First-principles data

With r2SCAN meta-GGA, we obtain for B2 CoGa in Pm-3m a conventional cell volume (2 atoms) of 23.00 Å³ and a volume per atom of 11.50 Å³.

With HSE06 hybrid DFT, we obtain for Ru5PtAg4Cu4 in P-1, No. 2 a conventional cell volume of 202.0 Å³, a number of atoms in the cell of 14 and a volume per atom of 14.43 Å³.

With HSE06 hybrid DFT, we obtain for Mg2Si2PSb3 in C2, No. 5 a conventional cell volume of 438.3 Å³, a number of formula units Z of 2 and a volume per atom of 27.39 Å³.

With r²SCAN+U+rVV10, we obtain for CuCoVO4 in Cmcm a conventional cell volume of 306.3 Å³ and a number of formula units Z of 4.